Computed values

We ran MS-B86bl on WMoNbC3 (space group Pm) and found that its unit cell volume is 64.44 Å³ and its number of atoms in the cell is 6.
We ran DFT-r2SCAN on Ca4Ag4Cd (space group I4/mmm) and found that its conventional cell volume is 489.8 Å³ and its number of formula units Z is 2.
When NbTaC2 (space group P4/mmm) is calculated with DFT-PBE, the unit-cell volume is 44.85 Å³, the number of formula units Z is 1 and the volume per atom is 11.21 Å³.
We ran EAM (force field) on CoAuNi (space group I4mm) and found that its volume of the conventional unit cell is 78.23 Å³ and its number of atoms in the cell is 6.
When Ti5Ru3 (space group P4/mmm) is calculated with r2SCAN+rVV10, the conventional cell volume is 118.6 Å³ and the number of formula units Z is 1.
When SrPbNb2O8 (space group C2/m) is calculated with DFT-PBEsol, the unit cell volume is 407.8 Å³, the number of formula units Z is 2 and the volume per atom is 16.99 Å³.
When CsRbLi2Se2 (space group P4mm) is calculated with vdW-DF-cx, the cell volume V is 165.8 Å³, the number of formula units Z is 1 and the volume per atom is 27.63 Å³.
When BaRhCoSn2 (space group P4/nmm) is calculated with DFT-r2SCAN, the unit-cell volume (10 atoms) is 223.6 Å³.
We ran DFT-r2SCAN on La2PdIn8 (space group P4/mmm) and found that its unit cell volume is 280.8 Å³ and its number of atoms in the cell is 11.
When MnFe8Co3Pd4 (space group P4mm) is calculated with DFT-r2SCAN, the unit cell volume (Z = 1) is 204.8 Å³.
When NaZn2GaTe4 (space group I-42m) is calculated with DFT-HSE06, the unit-cell volume (Z = 2) is 504.3 Å³.
When HgIr2S5 (space group C2/m) is calculated with DFT-r2SCAN, the conventional cell volume is 662.1 Å³ and the number of atoms in the cell is 32.
We ran r2SCAN+rVV10 on Ba3Th2ZrAs6 (space group C2/m) and found that its cell volume is 720.2 Å³, its number of atoms in the cell is 24 and its volume per atom is 30.01 Å³.
When SnGeSi4 (space group P3m1) is calculated with DFT (LDA), the unit cell volume (Z = 2) is 263.1 Å³.
When Cd5Sn3 (space group P4/mmm) is calculated with DFT-HSE06 (remark: doubtful: it relaxed to a cell whose proportions differ from the given one's by over 8%), the volume of the unit cell is 197.2 Å³, the number of atoms in the cell is 8 and the volume per atom is 24.65 Å³.
We ran r2SCAN+D3(BJ) on Re2Mo2S3Te5 (space group Pm) and found that its volume of the unit cell is 274.4 Å³ and its number of formula units Z is 1.
When CoNbTe2 (space group P21/c) is calculated with r2SCAN+rVV10, the unit cell volume (Z = 4) is 364.2 Å³.
When NaIr2 (space group Fd-3m) is calculated with HISS, the volume of the conventional unit cell is 399.0 Å³ and the number of formula units Z is 8.
We ran DFT-r2SCAN on Co2Cu2Al3 (space group I4mm) and found that its unit-cell volume (14 atoms) is 167.5 Å³.
We ran HSE12 on Ba3Cu6SiGe2 (space group C2/m) and found that its unit cell volume (24 atoms) is 533.3 Å³.
We ran PET-MAD-S 1.6+D3(BJ) (machine-learned potential) on Pb3SnO4 (space group Pm) and found that its volume of the unit cell is 151.1 Å³ and its number of formula units Z is 1.
We ran DFT-r2SCAN on rock salt yttrium nitride (space group Fm-3m) and found that its cell volume is 117.3 Å³ and its number of formula units Z is 4.
We ran PBEsol+D3(BJ)+U on kesterite-type Cu2ZnGeTe4 and found that its unit cell volume (Z = 2) is 407.7 Å³.
When TiNH (space group F-43m) is calculated with DFT-HSE06, the volume of the unit cell (12 atoms) is 99.65 Å³.